Calculated properties

compound  symmetry  functional  result
orthorhombic BeSi2O5  Ccc2, No. 37  r2SCAN+rVV10  unit cell volume (Z = 4) 364.5 Å³; volume per atom 11.39 Å³
orthorhombic Ba2BiSbO4Cl2  Amm2, No. 38  MACE-MPA-0 (machine-learned potential)  unit cell volume (Z = 2) 454.9 Å³; volume per atom 22.74 Å³